Within r²SCAN+rVV10, CuLu2KSe4 [Cmcm] is found to have a cell volume V (32 atoms) of 775.0 Å³ and a volume per atom of 24.22 Å³.

Ir2HfMg [Fm-3m] was studied in r2SCAN, where its cell volume (Z = 4) equals 255.7 Å³ and its volume per atom equals 15.98 Å³.

Within HSE06, Lu2TlCl7 [R3] is found to have a volume of the conventional unit cell (hexagonal axes, 30 atoms) of 881.7 Å³.

Mo2WNb [P4/mmm] was studied in HSE06, where its unit cell volume (4 atoms) equals 63.97 Å³ and its volume per atom equals 15.99 Å³.

Within rev-vdW-DF2, NiLu [Pnma] is found to have a volume of the conventional unit cell of 146.6 Å³ and a number of formula units Z of 4.

VCaAsO6 [P312] was studied in r2SCAN, where its cell volume V (Z = 1) equals 105.7 Å³.

K5AgI4 [I4/mmm] was studied in r²SCAN+rVV10, where its volume of the conventional unit cell (Z = 2) equals 850.8 Å³ and its volume per atom equals 42.54 Å³.

PtCo2Sb [I-4m2] was studied in r2SCAN, where its unit cell volume (Z = 2) equals 114.6 Å³.

Within SevenNet-l3i5 (machine-learned potential), InBiF4 [Cmmm] is found to have a unit cell volume of 260.9 Å³, a number of atoms in the cell of 12 and a volume per atom of 21.74 Å³.

Within r2SCAN, zirconium monoarsenide [Fm-3m] is found to have a cell volume V (8 atoms) of 162.7 Å³.

Within r²SCAN+rVV10, Tc4C [P-3m1] is found to have a unit cell volume (Z = 1) of 62.65 Å³ and a volume per atom of 12.53 Å³.

Al5N2AsSb2 [Imm2] was studied in r2SCAN, where its cell volume (20 atoms) equals 346.7 Å³ and its volume per atom equals 17.34 Å³.